Simulation summary

At the hybrid DFT (HSE06) level, the Hᵢ–V_Hf complex in ordered Hf₀.₅Zr₀.₅O₂ [Pc] (modeled as an ordered alloy) (remark: the host may rearrange around v_Hf–H_i(+2); a lower state of v_Hf–H_i(+2) may be missing; the host may rearrange around v_Hf–H_i(+1)) shows an ε(2+/1+) − Ev of 0.67 eV and an Ec − ε(2+/1+) of 4.91 eV.
At the hybrid DFT (HSE06) level, Cs2HgPo2 [C2/m] shows a calculated direct band gap of 1.794 eV.
According to DFT (r2SCAN), the (010) facet of VS (vanadium monosulfide) [Cmcm] (top layer S, then 2 V, from the bulk band edges) has a CBM depth below vacuum of 3.92 eV.
At the HSE06+D3 level, ordered InPSe₁.₅S₂.₅ [P2] shows an atomic volume of 24.4 A^3/atom.
At the DFT (PBEsol) level, ScTiP [P4/nmm] shows a C33 of 259.6 GPa, a C44 of 86.75 GPa, a Drude ħω_p (rms average over x, y and z) of 3.425 eV, an in-plane Drude plasma frequency of 3.791 eV, an ωp ∥ c of 2.540 eV and a direction-averaged ρλ of 11.30 10⁻¹⁶ Ω m².
According to r²SCAN+U, Ca₂YbCu₂O₄Cl₂ [I4/mmm] has an Yb 5d orbital occupancy per atom of 1.1, a barycentre of the filled part of the Yb 5d band referenced to the Fermi energy of -4.85 eV, an Yb 4f orbital occupancy per atom of 13.5, a barycentre of the filled part of the Yb 4f band referenced to the Fermi energy of -1.47 eV, a Cu 3d orbital occupancy per atom of 9.4 and a barycentre of the filled part of the Cu 3d band referenced to the Fermi energy of -3.92 eV.
At the r²SCAN+U level, Li₄Ni₃Ti₅O₁₆ [P2/m] shows a calculated energy band gap of 0.29 eV.
According to vdW-DF2, ZrHf₂O [Cmmm] has an atomic volume of 18.4 A^3/atom.